Computed values

Calculations on n-type conduction in Pb2TeO5 (C2/c) with r2SCAN with spin–orbit coupling yield a highest power factor normalised by the relaxation time at 300 K of 5.6 ×10¹⁰ W/(m K² s), a highest power factor normalised by the relaxation time at 600 K of 15 ×10¹⁰ W/(m K² s) and a highest power factor normalised by the relaxation time at 900 K of 29 ×10¹⁰ W/(m K² s).

Calculations on NaInP2Se3S3 (P1) with r2SCAN+D3(BJ) yield a formation energy from the elements of -0.63 eV per atom.

With DFT-r2SCAN, we obtain for VRhPt14 (P4/mmm) a mean Bader charge on vanadium atoms of 1.45 e, a mean Bader charge on rhodium atoms of 0.30 e and a mean Bader charge on platinum atoms of -0.12 e.

With r2SCAN+rVV10, we obtain for C13H14Cl2CoN2 (P21/m) an avg. Bader vol. (N) of 13.2 Å^3, an avg. Bader vol. (H) of 6.6 Å^3, an avg. Bader vol. (Co) of 12.2 Å^3, an avg. Bader vol. (C) of 9.9 Å^3 and an avg. Bader vol. (Cl) of 33.4 Å^3.

Calculations on Co on Zn's site in Zn3(AsO4)2 (P21/c) (site 2a at 0 0 0, in the growth that favours it most) with r2SCAN with HSE06 band edges (remark: further charges may be stable) yield an energy of formation for net charge +1 with the electron chemical potential at the VBM of -1.49 eV and an energy of formation for net charge -1 with the electron chemical potential at the VBM of 5.36 eV.

Calculations on BiMg2VO6 (Pnma) with DFT-r2SCAN yield a bulk modulus B of 87 GPa.

Calculations on In2Sn (C2/m) with DFT-r2SCAN yield an ωp of 7.45 eV, a Fermi-surface rms average of vF of 11.7 ×10⁵ m/s, an interconnect figure of merit ρλ of 11.0 ×10⁻¹⁶ Ω m², a minimum plasma energy ħω_p of 6.46 eV, a plasma frequency along the direction where it is highest of 8.50 eV and a resistivity–mean free path product along the best axis of 8.81 ×10⁻¹⁶ Ω m².

Calculations on TaRh3Zn2 (Cmmm) with DFT-r2SCAN yield an orbital-resolved DOS at EF for Ta 5d (eV⁻¹ per Ta atom) of 0.41, an orbital-resolved DOS at EF for Rh 4d (eV⁻¹ per Rh atom) of 0.32 and an orbital-resolved DOS at EF for Zn 3d (eV⁻¹ per Zn atom) of 0.005.

With DFT-HSE06, we obtain for Rb2Cd2OSeS (P-1) a density of 4.622 g/cm³, a mean nearest-neighbour distance of 2.509 Å, a lattice parameter along the a axis of 6.931 Å, a cell length b of 7.460 Å, a c-axis lattice parameter of 8.498 Å and an average distance d_avg from Se to the 3 nearest atoms of 2.720 Å.

Calculations on the (01-11) surface of Ba3HfSn2O9 (P-3m1) (ending in Ba3O3 over HfSn2O6, from the bulk band edges) with DFT-HSE06 yield an E_vac − E_VBM of 4.76 eV.

With r2SCAN+rVV10, we obtain for TbZrSb (I4/mmm) a V/N of 25.1 Å^3/atom.

With DFT-PBEsol, we obtain for NbW4Mo (C2/m) (P = 2 GPa) a density of states within about 0.2 eV of the Fermi energy of 0.404 states/eV per atom.